DFT results

formula & symmetry & method & result \\
\hline
Ga₂TeSe₄ & I4/m & r²SCAN+rVV10 & hole effective mass in the ab plane 1.3 m_e; hole effective mass along the c axis 0.69 m_e \\
Cs₃Ag₂Br₂Cl₃ & I4/mmm & r²SCAN+rVV10 & hole effective mass in the ab plane 0.67 m_e \\
Tl₂GaVCl₆ (thallium gallium vanadium chloride) & P-1 & r²SCAN+U+rVV10 & valence-band hole effective mass at an angle of 7° to the reciprocal axis a* 1.9 m_e; hole effective mass at 7° from the b axis 2.0 m_e; effective hole mass along a direction tilted 14° from the normal to the a–b plane 2.6 m_e \\
Sr₂SnO₂S₂ & C2/m & r²SCAN & effective mass of holes at 2° to the c-axis 0.57 m_e; effective hole mass parallel to b 2.6 m_e; valence-band hole effective mass at an angle of 2° to the reciprocal axis a* 13 m_e \\
PbH₄Se & Cmcm & r²SCAN+rVV10 & hole effective mass along the c axis 0.92 m_e; mh* (∥ a) 1.1 m_e; effective hole mass parallel to b 3.5 m_e \\
Tl₂ReCl₅F & I4mm & r²SCAN+rVV10 & hole effective mass in the ab plane 3.8 m_e; hole effective mass along the c axis 2.2 m_e \\
C12H12Dy2N2O16 & P-1 & r²SCAN+rVV10 & effective mass of holes at an angle of 19° to [1−10] 5.0 m_e; hole mass 25° off the a-axis 6.4 m_e; effective hole mass along a direction tilted 10° from the normal to the a–b plane 19 m_e \\
C₁₃H₁₁BrN₂O & P-1 & r²SCAN+rVV10 & hole mass 6° off the a-axis 2.7 m_e; effective mass of holes at an angle of 8° to [1−11] 6.6 m_e; effective mass of holes at an angle of 27° to [011] 30 m_e \\